Calculated properties

Q: What does mBEEF give for BaCrS2 (P4/nmm) (ferromagnetic alignment)?
A: The largest single-site spin moment (m_max) is 3.706 μ_B.

Q: What does r2SCAN give for Na2BaCuV2O8 (C2/c)?
A: The first moment of the normalized sodium partial phonon density of states is 180 cm⁻¹, the first moment of the normalized barium partial phonon density of states is 99 cm⁻¹, the first moment of the normalized copper partial phonon density of states is 197 cm⁻¹, the first moment of the normalized vanadium partial phonon density of states is 422 cm⁻¹ and the first moment of the normalized oxygen partial phonon density of states is 417 cm⁻¹.

Task: estimate the r2SCAN result for aluminum orthovanadate (P63mc).
Answer: electron mass m* in the basal (ab) plane 5.0 m0 and electron effective mass me* along the c direction 2.7 m0

Q: What does r2SCAN+DMFT at 600 K with a fixed double counting, paramagnetic give for epsilon-Fe5Al8 (double counting: fixed, bands: r2scan, kelvin: 600)?
A: The DMFT spectral gap in the paramagnetic state is 0.0 eV, the maximum persistent local magnetic moment along one axis in the paramagnetic state (DMFT) is 1.20 μ_B and the largest unscreened (instantaneous) local moment along one axis within DMFT is 1.98 μ_B.